Computed values

Compound, Symmetry, Theory, Mean Bader basin volume (Sr) [Å³], Mean Bader basin volume (Au) [Å³], Mean Bader basin volume (In) [Å³], Mean Bader basin volume (Ge) [Å³]
tetragonal Sr2Au3InGe4, No. 115, DFT-r2SCAN, 19.1, 26.2, 21.6, 20.8